Simulation summary

| compound | symmetry | functional | density [g/cm³] | cohesive energy [eV/atom] | states at Fermi level [per eV per atom] |
|---|---|---|---|---|---|
| orthorhombic Lu3Y3Ni2 | #38 | DFT (r2SCAN) | 7.43 | 4.52 | 0.959 |